First-principles data

According to r2SCAN+rVV10, Ba3Bi2 [Pnma] has a conventional cell volume (20 atoms) of 908.0 Å³.
At the PBE level, Ce3Sn [Pm-3m] shows a conventional cell volume of 111.0 Å³ and a number of formula units Z of 1.
According to r2SCAN+rVV10, RbSrBr2Cl [Cmcm] has a conventional cell volume (Z = 4) of 686.4 Å³.
At the HSE06 level, hexagonal rubidium hexafluoromanganate(IV) shows a conventional cell volume (18 atoms) of 306.0 Å³.
According to SevenNet-l3i5 (machine-learned potential), BaSrRh2O6 [P3m1] has a conventional cell volume of 148.4 Å³ and a number of atoms in the cell of 10.
According to optB88-vdW, Pb4C3Ge [Cm] has a conventional cell volume (16 atoms) of 346.0 Å³.
According to PET-OMat-S (machine-learned potential), C15 NbCo2 has a conventional cell volume (Z = 8) of 303.5 Å³ and a volume per atom of 12.65 Å³.
At the PBE+U level, Na3V3RhO8 [C2/m] shows a conventional cell volume (30 atoms) of 347.1 Å³.
According to r2SCAN, ScRhPtSn [I-4m2] has a conventional cell volume (8 atoms) of 135.4 Å³ and a volume per atom of 16.93 Å³.
At the MACE-MPA-0+D3(BJ) (machine-learned potential) level, LaYAl2O6 [R32] shows a conventional cell volume (hexagonal axes) of 317.8 Å³, a number of formula units Z of 3 and a volume per atom of 10.59 Å³.
At the PBEsol level, sodium bismuth sulfide [R-3m] shows a conventional cell volume (hexagonal axes, Z = 3) of 281.4 Å³ and a volume per atom of 23.45 Å³.
According to r2SCAN+U, ZnCoCm2O6 [R-3] has a conventional cell volume (hexagonal axes) of 337.2 Å³ and a number of atoms in the cell of 30.